Simulation summary

At the r2SCAN+U level, quadruple perovskite PrCu3Ru4O12 shows an electric field gradient V_zz at Cu of -8.29 ×10²¹ V/m², a (V_xx − V_yy)/V_zz at the Cu site of 0.29, a Cu quadrupolar coupling constant C_Q (absolute value) of 44.1 MHz, a highest NQR transition frequency for Cu of 22.4 MHz, an electric field gradient V_zz at Ru of -4.03 ×10²¹ V/m² and a (V_xx − V_yy)/V_zz at the Ru site of 0.95.

At the r2SCAN level, SrAg2TeO6 in P2_1/c shows an electric field gradient V_zz at Ag of -5.57 ×10²¹ V/m², a (V_xx − V_yy)/V_zz at the Ag site of 0.32, an electric field gradient V_zz at Sr of -9.76 ×10²¹ V/m², a (V_xx − V_yy)/V_zz at the Sr site of 0.83, a Sr quadrupolar coupling constant C_Q (absolute value) of 72.0 MHz and a highest NQR transition frequency for Sr of 11.3 MHz.